DFT results

r2SCAN+rVV10 gives Br2IPbRb [#127] an E_hull of 41 meV atom⁻¹, a cohesion energy of 2.98 eV per atom, a D_calc of 4.78 g/cm3 and a ΔHf (incl. SOC) of -1.258 eV per atom.